First-principles data

When BaGa2O4 (barium gallate) (#173) is calculated with r2SCANh, the static dielectric constant κ is 10.4. We ran r²SCAN on Ag2ZnI4 (silver tetraiodozincate) (#111) and found that its static dielectric constant κ is 6.5. When Mg2Ni3O8 (#12) is calculated with r2SCAN+U, the static dielectric constant κ is 11.6. We ran r2SCAN and HSE06 on Gd2GeO5 (P21/c) and found that its static dielectric constant κ is 14.4.